[r²SCAN+U and HSE06] triclinic SrMgFeP2O8 (No. 2): highest polar longitudinal frequency = 1170 cm-1
[r²SCAN and r²SCAN+rVV10] Nd3S2Br5 (Pnma): highest polar longitudinal frequency = 325 cm-1
[DFT (r2SCAN)] CaAl2P2 (P63/mmc): highest polar longitudinal frequency = 424 cm-1
[r²SCAN and HSE06] hexagonal SnCuGd3S7 (No. 173): highest polar longitudinal frequency = 394 cm-1
[r²SCAN and HSE06] ZrCuSiAs-type MnLaAsO (No. 129): highest polar longitudinal frequency = 531 cm-1
[DFT (r2SCAN)] swedenborgite (Be4NaSbO7): highest polar longitudinal frequency = 1005 cm-1
[PBEsol+U] orthorhombic TiLaO3 (No. 62): highest polar longitudinal frequency = 656 cm-1
[r²SCAN+U and HSE06] Ba3Mn2ZrO9 (P63/mmc): highest polar longitudinal frequency = 736 cm-1
[DFT (r2SCAN)] tetragonal ordered PtSe0.25S0.75 (No. 115): highest polar longitudinal frequency = 460 cm-1
[DFT (r2SCAN)] orthorhombic GaCuTeS (No. 24): highest polar longitudinal frequency = 321 cm-1
[DFT (r2SCAN)] tetragonal ZnBa2F6 (No. 139): highest polar longitudinal frequency = 502 cm-1
[r²SCAN+U and HSE06] Ni5O6 (C2/m): highest polar longitudinal frequency = 642 cm-1
[r²SCAN and r²SCAN+rVV10] MgZnTe2 (Pmc21): highest polar longitudinal frequency = 289 cm-1
[r²SCAN+U and HSE06] hexagonal CoBa3Sb2O9 (No. 194): highest polar longitudinal frequency = 736 cm-1
[DFT (r2SCAN)] KGe3TaO9 (P-6c2): highest polar longitudinal frequency = 934 cm-1
[DFT (r2SCAN)] tetragonal Ba3SiO5 (No. 140): highest polar longitudinal frequency = 953 cm-1